DFT results

## Li7VO4F4 (F-43m)
r2SCAN meta-GGA results
volume of the conventional unit cell: 653.4 Å³
number of atoms in the cell: 64

## Cu2Mg3 (P4_132)
r2SCAN meta-GGA results
unit cell volume: 329.2 Å³
number of atoms in the cell: 20

## HSF (P2_12_12_1)
HSE06+D3 results
conventional cell volume (12 atoms): 161.3 Å³

## Au2Pd8Rh (C2/m)
r2SCAN meta-GGA results
cell volume V (Z = 2): 337.5 Å³

## HoS (Fm-3m)
r2SCAN meta-GGA results
cell volume (Z = 4): 163.7 Å³

## TiO2-II (Pbcn)
PET-MAD-S 1.6 (machine-learned potential) results
conventional cell volume (12 atoms): 122.7 Å³

## ZnHgPbSe3 (P3m1)
PET-OMat-S (machine-learned potential) results
cell volume: 186.6 Å³
number of atoms in the cell: 6
volume per atom: 31.10 Å³

## CdScMgSr (P4mm)
DFT-LDA results
unit-cell volume: 102.8 Å³
number of atoms in the cell: 4